Calculated properties

r²SCAN+D3 run on magnesium gallium selenide (MgGa2Se4) (Pc, monoclinic) finished: volume of the conventional unit cell (Z = 2) = 350.6 Å³
LDA run on cesium silver aluminum bromide (Cs2AgAlBr6) (Fm-3m, cubic) finished: conventional cell volume = 1148 Å³, number of formula units Z = 4
r2SCAN run on scandium copper selenide (ScCuSe2) (P-3m1, trigonal) finished: volume of the conventional unit cell = 77.25 Å³, number of formula units Z = 1
BLYP run on tantalum niobium phosphide (Ta5NbP6) (P-6, hexagonal) finished: volume of the unit cell (12 atoms) = 230.2 Å³